First-principles data

HfMnRu2 (P4/mmm, no. 123), at the lattice parameters of NbMnRu2 by r²SCAN -> electronic density of states near the Fermi level (within about 0.2 eV) 0.464 states/eV per atom, Fermi velocity averaged over the Fermi surface 4.743 10⁵ m/s, DOS spin polarization near E_F 54.23 %, largest on-site spin moment 3.668 Bohr magnetons